monoclinic CH₂ClHgN₅ (space group P2₁/c) by r²SCAN+rVV10 → cell volume (Z = 4) 478.8 Å³, volume per atom 11.97 Å³
ScNbFeSiGe (space group Cm) by MACE-MPA-0 (machine-learned potential) → unit cell volume (Z = 4) 314.1 Å³